Computed values

compound & space group & case & method & remark & result \\
\hline
Li2Ti3Pt2AuAl3 & Imm2 & - & B3LYP & - & volume per atom 15.8 Å^3/atom \\
Ca(SCN)2 & C2/c & Eu on Ca's site, in equilibrium with the phases into which the crystal would decompose & r2SCAN with HSE06 band edges & - & charge-state +1 formation energy (E$_F$ at the VB maximum) -1.10 eV; charge-state 0 formation energy (E$_F$ at the VB maximum) 0.03 eV \\
HfTiNbN$_3$ & P3m1 & - & MACE-MPA-0 (machine-learned potential) & - & volume per atom 10.8 Å^3/atom \\
normal spinel Mg2TiO4 & Fd-3m & electrons & HSE06 + spin-orbit coupling & The electrons are so heavy that they may hop rather than move in bands, which the calculation assumes & (PF/τ)_max (300 K) 25 ×10¹⁰ W/(m K² s); (PF/τ)_max (600 K) 25 ×10¹⁰ W/(m K² s); (PF/τ)_max (900 K) 22 ×10¹⁰ W/(m K² s) \\